Compound; Symmetry; Functional; Interband ε2 (0.5 eV); Interband ε2 (0.75 eV); Interband ε2 (1 eV); Interband ε2 (1.25 eV); Interband ε2 (1.5 eV); Interband ε2 (2 eV)
PdRhTiSe4; Cm; DFT (r2SCAN); 31; 28; 25; 25; 25; 15